PET-MAD-S 1.6 (machine-learned potential) run on ZrHfCN in No. 8 finished: unit cell volume (16 atoms) = 197.3 Å³
DFT (r2SCAN) run on CuMn2F6 in C2/m finished: unit cell volume = 218.5 Å³, number of atoms in the cell = 18
PET-OMat-S (machine-learned potential) run on mercury antimonide (Hg3Sb2) in No. 224 finished: unit cell volume (10 atoms) = 325.9 Å³
rev-vdW-DF2 run on LiBS2 in No. 122 finished: unit cell volume (16 atoms) = 234.9 Å³, volume per atom = 14.68 Å³
r2SCAN+rVV10 run on Cu4AlP2 in Cm finished: unit cell volume = 205.5 Å³, number of atoms in the cell = 14
MACE-MPA-0 (machine-learned potential) run on MgZn2Te3 in Cm finished: unit cell volume = 754.6 Å³, number of formula units Z = 4
DFT (PBE) run on Rh in No. 225 finished: unit cell volume = 56.67 Å³, number of atoms in the cell = 4, volume per atom = 14.17 Å³
LAK run on calcium beryllium phosphide (Ca2BeP2) in No. 72 finished: unit cell volume (Z = 4) = 404.0 Å³, volume per atom = 20.20 Å³